Computed values

compound  space group  theory  result
Y2Pt4InGa  No. 164  r2SCAN+D3(BJ)  volume of the conventional unit cell 153.3 Å³; number of formula units Z 1; volume per atom 19.16 Å³
Ge3Te4  No. 166  r2SCAN+rVV10  volume of the conventional unit cell (hexagonal axes, 21 atoms) 574.0 Å³
CsCuMoS4  No. 82  r²SCAN  volume of the conventional unit cell (Z = 2) 380.8 Å³
Zr2Pt  No. 71  EAM (force field)  volume of the conventional unit cell 125.8 Å³; number of atoms in the cell 6